DFT-r2SCAN predicts that RbLuCuS3 (Cmcm) has a Lu NQCC (absolute value) of 715 MHz, a max. NQR freq. (Lu) of 151 MHz, an electric field gradient Vzz at Cu of 4.32 ×10²¹ V/m², a Cu-site field-gradient asymmetry parameter of 0.82, a Cu NQCC (absolute value) of 23.0 MHz and a max. NQR freq. (Cu) of 12.7 MHz.
r2SCAN+rVV10 predicts that C5H6BrClN4 (C2/c) has a Cl NQCC (absolute value) of 68.5 MHz and a max. NQR freq. (Cl) of 34.4 MHz.
DFT-r2SCAN gives BaAlNpO6 (P312) an Al NQCC (absolute value) of 1.45 MHz, a max. NQR freq. (Al) of 0.435 MHz, an electric field gradient Vzz at Np of 25.2 ×10²¹ V/m², a Np-site field-gradient asymmetry parameter of 0.00, an electric field gradient Vzz at O of 2.62 ×10²¹ V/m² and an O-site field-gradient asymmetry parameter of 0.23.
DFT-r2SCAN gives Hf3CuAu2Zn3 (P-62m) a Cu NQCC (absolute value) of 14.6 MHz, a max. NQR freq. (Cu) of 7.30 MHz, an electric field gradient Vzz at Zn of -2.14 ×10²¹ V/m², a Zn-site field-gradient asymmetry parameter of 0.24, a Zn NQCC (absolute value) of 6.32 MHz and a max. NQR freq. (Zn) of 1.88 MHz.
DFT-r2SCAN gives CuHg2GaS4 (I-4) a Ga NQCC (absolute value) of 2.91 MHz, a max. NQR freq. (Ga) of 1.46 MHz, an electric field gradient Vzz at S of 4.55 ×10²¹ V/m², a S-site field-gradient asymmetry parameter of 0.95, a S NQCC (absolute value) of 7.63 MHz and a max. NQR freq. (S) of 4.35 MHz.
r2SCAN+rVV10 predicts that C13H10BrNO (P21) has a N NQCC (absolute value) of 3.76 MHz, a max. NQR freq. (N) of 2.88 MHz, an electric field gradient Vzz at Br of 73.2 ×10²¹ V/m², a Br-site field-gradient asymmetry parameter of 0.08, a Br NQCC (absolute value) of 546 MHz and a max. NQR freq. (Br) of 273 MHz.
DFT-r2SCAN predicts that Ca3Hf3TaN8 (R-3m) has a Hf NQCC (absolute value) of 830 MHz, a max. NQR freq. (Hf) of 177 MHz, an electric field gradient Vzz at Ta of 15.6 ×10²¹ V/m², a Ta-site field-gradient asymmetry parameter of 0.00, a Ta NQCC (absolute value) of 1197 MHz and a max. NQR freq. (Ta) of 257 MHz.
r2SCAN+U predicts that LiNpVO6 (P-1) has a V NQCC (absolute value) of 1.74 MHz and a max. NQR freq. (V) of 0.370 MHz.
r2SCAN+rVV10 gives ZnMn2O8 (P-3) a Mn NQCC (absolute value) of 8.48 MHz and a max. NQR freq. (Mn) of 2.54 MHz.
DFT-r2SCAN gives La8InGa2 (Immm) a Ga NQCC (absolute value) of 15.0 MHz and a max. NQR freq. (Ga) of 7.70 MHz.
DFT-r2SCAN predicts that Hf4AlGeC2 (P-6m2) has a Ge NQCC (absolute value) of 98.9 MHz, a max. NQR freq. (Ge) of 16.5 MHz, an electric field gradient Vzz at C of 0.23 ×10²¹ V/m² and a C-site field-gradient asymmetry parameter of 0.00.
DFT-r2SCAN gives Mn2GaV2Se8 (Imm2) a Ga NQCC (absolute value) of 7.56 MHz, a max. NQR freq. (Ga) of 4.29 MHz, an electric field gradient Vzz at V of 1.15 ×10²¹ V/m², a V-site field-gradient asymmetry parameter of 0.25, a V NQCC (absolute value) of 1.45 MHz and a max. NQR freq. (V) of 0.309 MHz.
DFT-r2SCAN gives Ti4TaBi (P-1) a Bi NQCC (absolute value) of 113 MHz and a max. NQR freq. (Bi) of 17.6 MHz.
r2SCAN+rVV10 predicts that niobium oxytrifluoride (P-421m) has an O NQCC (absolute value) of 0.842 MHz and a max. NQR freq. (O) of 0.236 MHz.
r2SCAN+rVV10 gives CrSb2S6 (C2/m) a Sb NQCC (absolute value) of 37.7 MHz and a max. NQR freq. (Sb) of 10.3 MHz.
DFT-r2SCAN predicts that bismuth oxysulfide (Pnnm) has an O NQCC (absolute value) of 1.71 MHz, a max. NQR freq. (O) of 0.468 MHz, an electric field gradient Vzz at S of -3.62 ×10²¹ V/m², a S-site field-gradient asymmetry parameter of 0.31, a S NQCC (absolute value) of 6.07 MHz and a max. NQR freq. (S) of 3.08 MHz.